Calculated properties

Crystal & Space group & Case & Theory & Remark & Result \\
\hline
sodium thallium oxide NaTlO$_2$ & No. 166 & hole carriers & HSE06 + spin-orbit coupling & - & thermopower S with 1e+18 carriers/cm³ at 900 K 899 μV K⁻¹; thermopower S with 1e+19 carriers/cm³ at 900 K 701 μV K⁻¹; thermopower S with 1e+20 carriers/cm³ at 900 K 503 μV K⁻¹; thermopower S with 1e+21 carriers/cm³ at 900 K 307 μV K⁻¹ \\
yttrium iridium selenide Y$_4$IrSe$_3$ & No. 65 & - & r2SCAN+rVV10 & - & density 6.71 g/cm3; signed distance to the hull of all other phases (positive above) 31 meV per atom; cohesive energy of the solid 5.90 eV/atom; N(E$_F$) 0.41 per eV per atom \\
Al5P2As2Sb & R3m & - & GGA-PBEsol & doubtful: the gap is so narrow that the bands may be inverted & directionally averaged hole effective mass (harmonic mean) 0.281 m0 \\
SrCaGa4O8 & Imm2 & - & r²SCAN & - & stiffness coefficient c$_{44}$ 40.3 GPa; stiffness coefficient c$_{55}$ 36.9 GPa; stiffness coefficient c$_{66}$ 36.6 GPa \\
intermetallic WTaRu$_6$ & No. 187 & - & GGA-PBEsol & - & wavenumber of the lowest-lying optical phonon at the Brillouin zone centre (negative if imaginary) 40.47 1/cm \\
magnesium telluride & No. 166 & temperature: 900, bands: hse06, carriers: electrons, doping: 19 & strained cells' stresses (r2SCAN+rVV10) & - & longitudinal elastic constant supplied to AMSET 87 GPa \\
intermetallic TaCoIrPt & No. 47 & - & r²SCAN & - & logarithmic derivative of the magnetic moment with respect to volume 1.88; bulk modulus 275 GPa \\
P4/nmm ZrSiS(001) on I4/mmm Ca4As2O(001) & - & - & r2SCAN+rVV10 with HSE06 band edges & this method failed a lab check: a barrier's change between two metals on one substrate & n-SBH 1.60 eV; p-SBH 0.26 eV \\
intermetallic MgScHf & No. 107 & - & MS2 & - & cell volume per atom 22.6 Å^3/atom \\
tantalum gold carbide Ta$_3$AuC$_2$ & No. 194 & - & r²SCAN & metallic, and in good metals electrons carry most of the heat & ratio of bulk modulus to shear modulus 2.21; longitudinal speed of sound 5.11 km s⁻¹; shear-wave speed c$_s$ 2.72 km s⁻¹; average sound velocity 3.03 km s⁻¹; Debye temperature θ$_D$ 378 K; amorphous limit of the lattice thermal conductivity 1.0 W/m-K \\
strontium thulium rhenium oxide Sr$_2$TmReO$_6$ & No. 225 & - & r²SCAN & - & strontium 4d density of states at the Fermi energy per eV per strontium atom 0.068; thulium 5d density of states at the Fermi energy per eV per thulium atom 0.039; rhenium 5d density of states at the Fermi energy per eV per rhenium atom 1.87; oxygen 2p density of states at the Fermi energy per eV per oxygen atom 0.19 \\
barium lanthanum copper telluride BaLaCuTe$_3$ & No. 62 & T/K = 300 & r2SCAN+rVV10 & - & κ$_L$,a 0.93 W/m-K; κ$_{lat}$ (b axis) 1.8 W/m-K; κ$_{lat}$ (c axis) 0.77 W/m-K \\